We ran r2SCAN+rVV10 on orthorhombic MgSrBaTe3 (space group Pnma) and found that its minimum Mg–Te interatomic distance is 2.76 Å, its minimum Sr–Te interatomic distance is 3.29 Å and its minimum Ba–Te interatomic distance is 3.51 Å.
We ran DFT-HSE06 on Na2AlF6 (space group P21/c) and found that its max abs(m) in F atomic spheres is 0.25 Bohr magnetons.